Calculated properties

With DFT-PBE, we obtain for bcc Fe (space group Im-3m) a volume of the conventional unit cell (2 atoms) of 22.97 Å³.

With DFT-r2SCAN, we obtain for Pr3Mo2N6 (space group I4/mmm) a volume of the conventional unit cell (22 atoms) of 313.7 Å³.

With r²SCAN+rVV10, we obtain for CuInTe2 (space group I-42d) a volume of the conventional unit cell of 476.8 Å³ and a number of atoms in the cell of 16.

With DFT-PBE, we obtain for antiperovskite Sc3TlC a volume of the conventional unit cell of 94.35 Å³, a number of atoms in the cell of 5 and a volume per atom of 18.87 Å³.

Calculations on BiPCr2O6 (space group R3) with DFT-PBE (remark: not the ground state) yield a volume of the conventional unit cell (hexagonal axes, 30 atoms) of 375.6 Å³.

With DFT-r2SCAN, we obtain for Rh2Te (space group Pnma) a volume of the conventional unit cell of 202.2 Å³ and a number of formula units Z of 4.

Calculations on W2B3 (space group Pnma) with DFT-r2SCAN yield a volume of the conventional unit cell (Z = 4) of 193.8 Å³ and a volume per atom of 9.690 Å³.

With DFT-r2SCAN, we obtain for TaMo2 (space group P-3m1) a volume of the conventional unit cell (Z = 1) of 48.93 Å³ and a volume per atom of 16.31 Å³.